Calculated properties

Formula; Symmetry; Functional; Remark; Result
Y2Sc3InN6; Cm; PET-OMAD-S+D3(BJ) (machine-learned potential); -; unit-cell volume (24 atoms) 291.5 Å³
orthorhombic Co2As; Amm2; r²SCAN; -; unit-cell volume (18 atoms) 218.0 Å³
1T-TiS2; P-3m1; r²SCAN+D3(BJ); -; "unit-cell volume 57.13 Å³; number of formula units Z 1"
orthorhombic Ca2PbO4; Pbam; PBE+D3; -; unit-cell volume (14 atoms) 198.3 Å³
cubic Cs2AgScF6; Fm-3m; MACE-MPA-0 (machine-learned potential); -; "unit-cell volume 765.0 Å³; number of atoms in the cell 40; volume per atom 19.13 Å³"
monoclinic Co2PdPtMn8; C2/m; PBEsol; doubtful; "unit-cell volume 278.5 Å³; number of formula units Z 2; volume per atom 11.60 Å³"
tetragonal MgTiZr2C; P4/mmm; MS-B86bl; -; unit-cell volume (Z = 1) 90.60 Å³
tetragonal MgGa2PbN4; I-42m; r²SCAN+rVV10; -; "unit-cell volume (Z = 2) 207.8 Å³; volume per atom 12.99 Å³"
monoclinic Ca2AlGaAs2O2; Cm; r²SCAN; -; "unit-cell volume 598.3 Å³; number of formula units Z 4; volume per atom 18.70 Å³"
tetragonal ZnCN2; P4_2/mmc; HSE06; -; unit-cell volume (8 atoms) 105.4 Å³
trigonal Sn3Ge2Si; P3m1; PET-OMat-S (machine-learned potential); -; unit-cell volume (6 atoms) 175.9 Å³
NiPtS2; Pmna; HSE06; -; "unit-cell volume 138.2 Å³; number of atoms in the cell 8"